Calculated properties

r²SCAN+rVV10 predicts that a (21-31)-oriented surface of phenakite (beryllium orthosilicate) has a surface energy of 1.59 J/m².
r2SCAN gives a (110)-oriented surface of ZnAg4Sc5 (P4/mmm) (outermost layer ZnAg4Sc5, subsurface ZnAg4Sc5) a surface energy of 1.29 J/m².
r2SCAN gives a (001)-oriented surface of Hf18MgLi5N24 (Cmmm) a surface energy of 1.46 J/m².
PBEsol predicts that the (001) surface of La2Sb (Pnma) (15.7 Å film) has a surface energy of 0.93 J/m².
r2SCAN gives a (0001)-oriented surface of La2N (R-3m) a surface energy of 0.55 J/m².
r2SCAN predicts that a (010)-oriented surface of Zn5Ni4La2 (Fmmm) (no spin) has a surface energy of 1.16 J/m².
r2SCAN gives the (10-1) surface of Lu3C2 (C2/m) a surface energy of 1.32 J/m².
r2SCAN gives a (010)-oriented surface of PbCdPtPd (Cmcm) a surface energy of 0.62 J/m².
N12 gives the (101) surface of Mg4Pt5Cu (P4/mmm) (11.6 Å film) (remark: doubtful: it includes the strain energy of another functional's geometry) a surface energy of 1.94 J/m².
r2SCAN gives a (110)-oriented surface of Cd12Mg3SrTe16 (I-43m) a surface energy of 0.28 J/m².
r2SCAN gives the (11-3) surface of CdAl3PbAs5 (P1) a surface energy of 0.74 J/m².
r2SCAN predicts that the (11-20) surface of MgCdZn2Te4 (R3m) (6.6 Å film) has a surface energy of 0.32 J/m².
r2SCAN gives the (310) surface of Y8WNi8Bi7 (F-43m) a surface energy of 1.21 J/m².
r2SCAN gives a (001)-oriented surface of Mn2NdSi2 (I4/mmm) (outermost layer a half-occupied layer of Nd, subsurface Si) a surface energy of 1.60 J/m².
r2SCAN gives a (10-14)-oriented surface of W3RhScO12 (R-3) a surface energy of 0.71 J/m².
r2SCAN gives a (10-10)-oriented surface of Ga5Ru4Ti (P-3m1) a surface energy of 1.54 J/m².
r²SCAN+rVV10 gives a (131)-oriented surface of CuHo2KSe4 (Cmcm) a surface energy of 0.69 J/m².
r²SCAN+U predicts that a (110)-oriented surface of Ta2Ni2Mg2O9 (Pbcn) has a surface energy of 1.32 J/m².
r2SCAN gives a (010)-oriented surface of Ca2Li2SiTe (Pmc2_1) a surface energy of 0.61 J/m².
PBEsol predicts that a (112)-oriented surface of AlZn2Hf (P4/mmm) has a surface energy of 2.03 J/m².
r2SCAN predicts that a (110)-oriented surface of GaIrLi2 (F-43m) has a surface energy of 1.16 J/m².
r2SCAN gives a (100)-oriented surface of Sn12Pt4Rb (Im-3) a surface energy of 0.68 J/m².
r2SCAN predicts that a (210)-oriented surface of cubic perovskite BZO (outermost layer a half-occupied layer of BaO, subsurface ZrO2) has a surface energy of 1.45 J/m².
r2SCAN predicts that a (131)-oriented surface of NiPrGe2 (Cmcm) (no spin) has a surface energy of 1.13 J/m².
r2SCAN predicts that a (10-11)-oriented surface of GdKN2H2 (R-3m) has a surface energy of 0.33 J/m².
r²SCAN+rVV10 predicts that a (110)-oriented surface of CoRuMgGe (F-43m) (14.6 Å film) has a surface energy of 1.99 J/m².
HSEsol predicts that the (100) surface of Ca2Zn3 (Immm) (4.4 Å film) (remark: doubtful: it includes the strain energy of another functional's geometry) has a surface energy of 0.87 J/m².
r²SCAN+rVV10 predicts that a (100)-oriented surface of Be2PoTe (Pna2_1) has a surface energy of 0.48 J/m².
r2SCAN gives a (010)-oriented surface of Bi2Cs2O5 (Imma) a surface energy of 0.29 J/m².
r2SCAN predicts that a (11-20)-oriented surface of AlSi3C3N (R3m) has a surface energy of 2.92 J/m².
r²SCAN+rVV10 gives the (011) surface of C5H6O6U (P21/c) (ending in half a plane of O over H) a surface energy of 0.53 J/m².
PET-MAD-S 1.6 (machine-learned potential) predicts that the (100) surface of In2AlSb3 (Pmmn) (5.0 Å film) has a surface energy of 0.30 J/m².